Task: estimate the r2SCAN+U, at 300 K with vibrations result for BiMn2O5 (Pbam).
Answer: unit cell volume (Z = 4) 378.2 Å³ and volume per atom 11.82 Å³

Task: estimate the r2SCAN meta-GGA result for Ho2Ni2Sn (P4/mbm).
Answer: unit cell volume (10 atoms) 192.1 Å³

Q: What does rSCAN give for Ta3Ga2 (P4/mbm)?
A: The unit-cell volume is 165.1 Å³ and the number of formula units Z is 2.

Q: What does r2SCAN meta-GGA give for ZnBe3Te4 (P-43m)?
A: The unit cell volume (8 atoms) is 192.8 Å³.

Q: What does PBE+U give for Sr2La2Cr4O11 (Cmmm)?
A: The volume of the unit cell (Z = 2) is 487.2 Å³.

Q: What does AM05 give for ZnZr (P-3m1)?
A: The cell volume is 75.68 Å³ and the number of formula units Z is 2.

Task: estimate the r2SCAN meta-GGA result for HfSnO4 (P21/c).
Answer: unit-cell volume (Z = 4) 289.2 Å³

Q: What does rMS-RPBEl give for Sc6SnSiO2 (Fm-3m)?
A: The conventional cell volume (40 atoms) is 686.6 Å³.

Q: What does r2SCAN meta-GGA give for DyBO3 (R-3c)?
A: The volume of the unit cell (hexagonal axes, Z = 6) is 355.8 Å³ and the volume per atom is 11.86 Å³.

Task: estimate the DFT (PBEsol) result for Gd3RbK2S6 (C2/m).
Answer: unit-cell volume (Z = 2) 626.8 Å³

Q: What does r2SCAN meta-GGA give for Sc3Au3Sb4 (I-43d)?
A: The cell volume V (Z = 4) is 894.0 Å³.

Q: What does MACE-MPA-0 (machine-learned potential) give for Co2Al2Si (P-3m1)?
A: The volume of the unit cell is 64.88 Å³ and the number of formula units Z is 1.

Q: What does PET-OMAD-S (machine-learned potential) give for ZnInGaSnN4 (Pm)?
A: The cell volume is 107.4 Å³ and the number of atoms in the cell is 8.

Task: estimate the r2SCAN meta-GGA result for ZrGe (Cmcm).
Answer: cell volume V (Z = 4) 150.1 Å³

Task: estimate the r2SCAN meta-GGA result for Sr2ZnTiO5 (Ima2).
Answer: cell volume 486.4 Å³ and number of formula units Z 4

Task: estimate the r2SCAN meta-GGA result for CsClO4 (P4/n).
Answer: unit-cell volume 218.8 Å³, number of formula units Z 2 and volume per atom 18.23 Å³